DFT results

When SnIn2CdP4 (space group I-42m) is calculated with r²SCAN, the bulk modulus B0 is 67 GPa.
We ran r²SCAN on Sc6Ge (space group Pbcm) and found that its highest magnetic moment on any atom is 0.59 μB, its magnetization is 0.00 T, its modulus of the electron spin polarization P(EF) is 0.00 % and its FM stabilisation energy against the most favourable competing order is -11 meV per magnetic atom.
When Sr4SiP4 (space group P42/nmc) is calculated with r²SCAN+rVV10, the Si–P nearest-neighbor distance is 2.29 angstrom and the Sr–P nearest-neighbor distance is 3.10 angstrom.
When Ca2AgF6 (space group P42/mnm) is calculated with r²SCAN, the AFM ordering temperature (TN) is 0.85 K, the mean-field estimate of the ordering temperature is 12 K, the θCW is -10 K, the magnon band width is 6.2 meV and the highest magnon speed is 5.2 km s⁻¹.